Calculated properties

Q: What does DFT (PBEsol) give for full-Heusler Ni2SnTi?
A: The volume of the conventional unit cell is 220.0 Å³ and the number of atoms in the cell is 16.

Task: estimate the r2SCAN meta-GGA result for CuK5Se3 (P-62m).
Answer: cell volume (Z = 1) 319.8 Å³

Q: What does rSCAN give for B8 BeTe?
A: The volume of the conventional unit cell (4 atoms) is 77.45 Å³ and the volume per atom is 19.36 Å³.

Q: What does HSE06 hybrid DFT give for MgO3Pd (P63/mmc)?
A: The conventional cell volume (Z = 2) is 155.3 Å³.

Q: What does PBE+D3(BJ) give for GaISb (P-3m1)?
A: The unit-cell volume (6 atoms) is 173.6 Å³.

Q: What does r2SCAN meta-GGA give for A15 IrNb3?
A: The volume of the unit cell is 136.5 Å³, the number of atoms in the cell is 8 and the volume per atom is 17.06 Å³.

Q: What does r2SCAN meta-GGA give for BaCa3(O2)4 (P2/c)?
A: The unit cell volume is 327.6 Å³, the number of formula units Z is 2 and the volume per atom is 13.65 Å³.

Q: What does HSE06 hybrid DFT give for BaTeI (Immm)?
A: The volume of the conventional unit cell is 537.6 Å³, the number of formula units Z is 4 and the volume per atom is 44.80 Å³.

Task: estimate the DFT-LDA result for CGe11 (P3m1).
Answer: volume of the unit cell (Z = 1) 246.7 Å³

Q: What does PET-MAD-S 1.6 (machine-learned potential) give for CaHMgP (R-3m)?
A: The volume of the unit cell (hexagonal axes, 24 atoms) is 445.2 Å³ and the volume per atom is 18.55 Å³.

Task: estimate the DFT (PBE) result for WRuN (P4/nmm).
Answer: unit cell volume (Z = 2) 69.82 Å³

Q: What does HSE06 hybrid DFT give for matlockite-type ClFSr (P4/nmm)?
A: The unit cell volume (Z = 2) is 120.1 Å³ and the volume per atom is 20.01 Å³.

Task: estimate the r2SCAN meta-GGA result for B6ScTa4 (Cmmm).
Answer: cell volume (22 atoms) 238.0 Å³ and volume per atom 10.82 Å³

Q: What does r2SCAN meta-GGA give for Ba2Pd3Pt (R-3m)?
A: The volume of the unit cell (hexagonal axes, 18 atoms) is 384.8 Å³ and the volume per atom is 21.38 Å³.

Task: estimate the r2SCAN meta-GGA result for KTP-type AsO5RbSn.
Answer: conventional cell volume (Z = 8) 1020 Å³ and volume per atom 15.94 Å³

Q: What does r2SCAN meta-GGA give for Li2O6PdTe (Pnn2)?
A: The conventional cell volume (20 atoms) is 206.6 Å³ and the volume per atom is 10.33 Å³.

Q: What does r2SCAN meta-GGA give for Al5Ir4Ti (P4/mmm)?
A: The cell volume is 139.8 Å³ and the number of formula units Z is 1.

Q: What does r2SCAN meta-GGA give for Ti2Nb2O9 (Cmcm)?
A: The conventional cell volume (52 atoms) is 669.8 Å³.

Task: estimate the DFT-LDA result for CuP2Zr (P4/nmm).
Answer: unit cell volume (Z = 2) 114.5 Å³

Q: What does rev-vdW-DF2 give for CuH (P63mc)?
A: The unit-cell volume (Z = 2) is 32.12 Å³ and the volume per atom is 8.030 Å³.

Q: What does r2SCAN+rVV10 give for IrNSr2 (I-42d)?
A: The unit cell volume (Z = 4) is 423.8 Å³.

Q: What does r2SCAN meta-GGA give for NPbTi2 (R-3m)?
A: The unit-cell volume (hexagonal axes) is 183.9 Å³ and the number of formula units Z is 3.

Q: What does DFT (PBEsol) give for Ge2Si3Sn2 (R3m)?
A: The unit cell volume (hexagonal axes) is 1035 Å³, the number of atoms in the cell is 42 and the volume per atom is 24.63 Å³.

Task: estimate the DFT-LDA result for hexagonal close-packed Al.
Answer: volume of the unit cell (2 atoms) 32.08 Å³